Task: estimate the HSE06 with spin-orbit coupling where it matters, averaged at 300 K, over all directions result for tetragonal Ag$_{2}$CdSnTe$_{4}$ [I$\bar{4}$2m].
Answer: direction-averaged hole mass from HSE06 0.45 m0

Task: estimate the r2SCAN+U result for monoclinic CaNiH$_{3}$BP$_{2}$O$_{10}$ [C2/c].
Answer: rigidity modulus 51.0 GPa, tensile modulus 126 GPa, Poisson's ratio 0.24, volumetric mass density 3.16 g cm⁻³, hydrostatic bulk modulus 79.4 GPa and A$_{U}$ 0.56

Q: What does r²SCAN give for tetragonal hafnium germanate (HfGeO$_{4}$) [I4$_{1}$/a]?
A: The dE_g/dP is 24.4 meV/GPa, the theoretical band gap volume deformation potential is -5.74 eV, the theoretical a$_{V}$ (lowest direct gap) is -5.36 eV and the hydrostatic bulk modulus is 236 GPa.
Experiment gives HfGeO4 (I41/a) a bulk modulus of 242 GPa.

Task: estimate the HSE result for monoclinic iridium pernitride (IrN$_{2}$) [P2$_{1}$/c] (+1.5% strain applied along the [100] axis).
Answer: longest N bond length in the first coordination shell 1.417 Å and average Poisson strain -0.259 %

Q: What does r²SCAN give for tetragonal Ta$_{5}$Mo$_{4}$Rh [P4/mmm]?
A: The Im ε$_{inter}$ at ħω = 0.5 eV is 122, the Im ε$_{inter}$ at ħω = 0.75 eV is 69, the Im ε$_{inter}$ at ħω = 1 eV is 58, the Im ε$_{inter}$ at ħω = 1.25 eV is 38, the Im ε$_{inter}$ at ħω = 1.5 eV is 31 and the Im ε$_{inter}$ at ħω = 2 eV is 24.

Task: estimate the r2SCAN with HSE06 band edges result for the WIr$_{3}$/ZnO(0001) interface (remark: this method failed its lab check).
Answer: Schottky barrier to the conduction band -0.54 eV and Schottky barrier to the valence band 3.04 eV

Task: estimate the r²SCAN result for orthorhombic Ca$_{2}$LaRh [Cmcm].
Answer: single-crystal elastic constant C44 12.4 GPa, single-crystal elastic constant C55 16.6 GPa and single-crystal elastic constant C66 15.3 GPa

Task: estimate the r²SCAN result for trigonal Ba$_{5}$Ta$_{4}$O$_{15}$ [P$\bar{3}$m1].
Answer: root-mean-square displacement of barium along the c axis at 298 K 0.080 Å, root-mean-square displacement of barium perpendicular to the c axis at 298 K 0.081 Å, root-mean-square displacement of tantalum along the c axis at 298 K 0.056 Å, root-mean-square displacement of tantalum perpendicular to the c axis at 298 K 0.059 Å, root-mean-square displacement of oxygen along the c axis at 298 K 0.085 Å and root-mean-square displacement of oxygen perpendicular to the c axis at 298 K 0.089 Å

Task: estimate the r2SCAN+U result for trigonal CoInTeO$_{6}$ [P312].
Answer: electron Fröhlich coupling constant 1.09, binding energy of the electron polaron 65 meV, polaron mass for electrons 0.41 m0, hole–LO-phonon Fröhlich coupling α$_{h}$ 3.21, polaron binding energy E$_{p}$ (holes) 200 meV and polaronic hole mass 6.5 m0

Q: What does r2SCAN+rVV10 give for CsLa3CCl6 [C2/m]?
A: The effective hole mass along a direction 21° from the a axis is 0.18 m0 and the valence-band hole effective mass at an angle of 21° to the reciprocal axis c* is 0.30 m0.

Task: estimate the r²SCAN result for tetragonal Fr$_{2}$HgO$_{2}$ [P4$_{2}$/mnm].
Answer: formation energy from the elements -1.01 eV per atom

Q: What does HSE06+SOC give for trigonal SnAs$_{4}$Se$_{7}$ [P$\bar{3}$m1]?
A: The intrinsic Seebeck coefficient at 300 K is -280 uV/K, the intrinsic Seebeck coefficient at 600 K is -157 uV/K and the intrinsic Seebeck coefficient at 900 K is -117 uV/K.

Task: estimate the r²SCAN result for CeEuPt2Ge4 [Amm2].
Answer: N(E$_{F}$) 0.59 per eV per atom

Task: estimate the r²SCAN result for CuNbF6 [P-31c].
Answer: E_above_hull 28 meV atom⁻¹, cohesive energy 4.77 eV per atom and volumetric mass density 4.13 g cm⁻³

Q: What does r2SCAN+rVV10 shifted to the HSE06 gap give for rhombohedral Sb$_{2}$TeS$_{2}$ [R3m]?
A: The RI (long-wavelength limit) is 4.65, the ε$_{∞}$ is 21.6, the refractive index at a wavelength of 589 nm is 5.79, the long-wavelength birefringence is 0.543, the Δn(589 nm) is 1.081 and the energy at which direct absorption first reaches 1 per micrometre is 1.06 eV.

Task: estimate the r2SCAN+rVV10 result for triclinic C$_{18}$H$_{16}$ClN$_{3}$O$_{2}$ [P$\bar{1}$].
Answer: E_above_hull 250 meV atom⁻¹, cohesive energy 5.05 eV per atom and volumetric mass density 1.45 g cm⁻³

Task: estimate the r2SCAN+rVV10 result for the (0 1 0) facet of monoclinic C$_{12}$H$_{6}$KN$_{4}$O$_{2}$S [P2$_{1}$/m] (top layer O, then KC$_{12}$N$_{4}$H$_{6}$S, from the bulk band edges).
Answer: surface electron affinity (EA) 4.49 eV

Task: estimate the r2SCAN with HSE06 band edges result for Si on As's site in TiAs2O7 [C2/c].
Answer: emission bandwidth at 300 K for electron capture by a center of charge 0 0.68 eV

Q: What does DFT-LDA give for cubic Cu$_{2}$Sn [Fm$\bar{3}$m]?
A: The lowest optical phonon frequency at Γ (imaginary shown as negative) is 131.8 cm⁻¹.

Q: What does r²SCAN give for cubic K$_{4}$FeNp$_{3}$O$_{12}$ [Im$\bar{3}$m]?
A: The formation energy from the elements is -2.66 eV per atom.

Task: estimate the HSE result for rhombohedral Ga$_{2}$Al$_{2}$C$_{3}$ [R$\bar{3}$m].
Answer: atomic volume 11.9 A^3/atom

Q: What does GGA-PBEsol give for a neutral oxygen interstitial defect in tetragonal VCo$_{3}$Si$_{5}$ [I$\bar{4}$m2] (36-atom supercell, referenced to the pure elements)?
A: The defect formation energy is -0.84 eV.

Task: estimate the r²SCAN result for monoclinic calcium dialuminate (CaAl$_{4}$O$_{7}$) [C2/c].
Answer: theoretical E$_{g}$^dir 4.77 eV

Q: What does r2SCAN+SOC give for orthorhombic Mg$_{2}$InPN$_{4}$ [Pmn2$_{1}$]?
A: The valence-band spin splitting is 0.00 meV and the conduction band spin-splitting energy is 0.00 meV.